First-principles data

Within r2SCAN + spin-orbit coupling, BaSi4O9 (P-6c2) is found to have a valence-band spin splitting Δ$_{v}$ of 0.00 meV and a conduction band spin-splitting energy of 0.00 meV.